DFT results

Task: estimate the HSE06+D3 result for Ge1 Li2 Sr1 Te4 (I-42m, tetragonal).
Answer: volume of the unit cell (Z = 2) 450.7 Å³

Q: What does optB88-vdW give for Ba2 Cu1 Ga2 Zn1 (P-6m2, hexagonal)?
A: The cell volume (Z = 1) is 170.9 Å³.

Task: estimate the MACE-MPA-0 (machine-learned potential) result for Li1 O2 Ta1 (P63/mmc, hexagonal).
Answer: volume of the unit cell (Z = 2) 78.86 Å³

Q: What does r²SCAN give for MnTiO3 (R3c)?
A: The conventional cell volume (hexagonal axes) is 320.3 Å³ and the number of atoms in the cell is 30.